Calculated properties

With r2SCAN+rVV10, we obtain for a film of cubic Co2MnSi(110) on monoclinic PbTi3O7(100), fit 2 a shortest interfacial contact distance of 1.89 Å and an interface dipole of 1.14 eV.
With r2SCAN+rVV10, we obtain for a film of hexagonal Dy(0001) on cubic Dy2O3(110) a shortest interfacial contact distance of 2.15 Å and an interface dipole of 2.29 eV.
With r2SCAN+rVV10, we obtain for a film of orthorhombic BaZnOS(001) on cubic Si(111) a shortest interfacial contact distance of 2.15 Å.
Calculations on a film of cubic Mg2GeO4(110) on cubic InP(110) with r2SCAN+rVV10 yield a shortest interfacial contact distance of 2.14 Å and an interface dipole of 0.512 eV.
With r2SCAN+rVV10, we obtain for a film of cubic ScAl3(111) on trigonal ZrSe2(0001) a shortest interfacial contact distance of 2.71 Å and an interface dipole of -0.874 eV.
Calculations on a film of tetragonal Mo5Si3(100) on tetragonal NbAs(001) with r2SCAN+rVV10 yield a shortest interfacial contact distance of 2.54 Å.
Calculations on a film of orthorhombic FeP2(101) on orthorhombic Au2O3(110) with r2SCAN+rVV10 yield a shortest interfacial contact distance of 1.53 Å and an interface dipole of -1.03 eV.
With r2SCAN+rVV10, we obtain for a film of cubic ScAs(100) on cubic MgO(100) a shortest interfacial contact distance of 2.11 Å and an interface dipole of 1.03 eV.